Calculated properties

## orthorhombic MnMoPtNi [No. 47]
MACE-MPA-0 (machine-learned potential) results
formation enthalpy: -0.16 eV atom⁻¹

## half-Heusler TiPdSn
r²SCAN results
formation enthalpy: -0.64 eV atom⁻¹

## triclinic Na₂HPO₄·H₂O [No. 2]
r²SCAN results
formation enthalpy: -1.87 eV atom⁻¹

## triclinic MgZnGa₂Al₂Te₂Se₆ [No. 1]
r2SCAN+rVV10 results
formation enthalpy: -0.84 eV atom⁻¹

## Heusler ScCu₂Al
r²SCAN results
formation enthalpy: -0.43 eV atom⁻¹

## monoclinic Ti₂MoAs₅ [No. 12]
r2SCAN+rVV10 results
formation enthalpy: -0.60 eV atom⁻¹

## monoclinic SrV₂O₅ [No. 15]
r2SCAN+U results
formation enthalpy: -2.65 eV atom⁻¹

## trigonal Ti₄Sb₂AsP [No. 164]
r²SCAN results
formation enthalpy: -0.93 eV atom⁻¹

## orthorhombic RbLi₂BrCl₂ [No. 71]
DFT-LDA results
formation enthalpy: -1.99 eV atom⁻¹

## LaGa6 [P4/mmm]
GGA-PBEsol results
formation enthalpy: -0.38 eV atom⁻¹

## monoclinic Sc₃HfZr₂N₆ [No. 12]
r²SCAN results
formation enthalpy: -2.10 eV atom⁻¹

## tetragonal In₂AlSb₃ [No. 119]
r2SCAN+rVV10 results
formation enthalpy: -0.21 eV atom⁻¹

## tetragonal BiUTe [No. 129]
r2SCAN+rVV10 results
formation enthalpy: -0.81 eV atom⁻¹

## trigonal Ga₂GeSe₂ [No. 156]
r2SCAN+rVV10 results
formation enthalpy: -0.53 eV atom⁻¹

## rhombohedral niobium(IV) sulfide [No. 160]
SevenNet-l3i5 (machine-learned potential) results
remark: doubtful: it includes the strain energy of another functional's geometry
formation enthalpy: -0.99 eV atom⁻¹
lab value: NbS2 (phase not stated): formation enthalpy -356 kJ/mol (298.15 K)

## MoWC2 [P-1]
r²SCAN results
formation enthalpy: 0.28 eV atom⁻¹